Calculations on Pt$_4$Zr$_3$Si$_4$ in Immm with r²SCAN yield a mean atomic volume of 16.2 Å^3/atom. With r²SCAN, we obtain for ScBi$_2$Ba$_3$O$_9$ in P$\bar{3}$m1 a mean atomic volume of 15.4 Å^3/atom. Calculations on SnAg$_2$Cu$_2$Sb in P4mm with GGA-PBEsol yield a mean atomic volume of 17.7 Å^3/atom. Calculations on Nb6MoPd in I4/mmm with GGA-PBEsol yield a mean atomic volume of 16.8 Å^3/atom.